Calculated properties

| Crystal | Symmetry | Functional | Remark | Result |
|---|---|---|---|---|
| Cs2NbBr6 | I4/mmm | r2SCAN+rVV10 | - | volume of the conventional unit cell (Z = 2) 613.1 Å³; volume per atom 34.06 Å³ |
| ScPt2 | No. 227 | r2SCAN | - | volume of the conventional unit cell (Z = 8) 416.6 Å³ |
| Cu2AsF | No. 4 | r2SCAN+rVV10 | - | volume of the conventional unit cell (Z = 18) 1076 Å³; volume per atom 14.94 Å³ |
| Pt2Mg3In | No. 224 | HSE06 | - | volume of the conventional unit cell 248.9 Å³; number of formula units Z 2 |
| ScZr3N5 | P-1 | r2SCAN | - | volume of the conventional unit cell 237.1 Å³; number of atoms in the cell 18 |
| hcp niobium | - | revPBE | - | volume of the conventional unit cell 37.63 Å³; number of atoms in the cell 2 |
| Si2GeC | No. 156 | PBEsol | - | volume of the conventional unit cell (4 atoms) 60.32 Å³ |
| Mn2Fe5Pd3 | No. 10 | HSE06 | doubtful | volume of the conventional unit cell (10 atoms) 144.2 Å³ |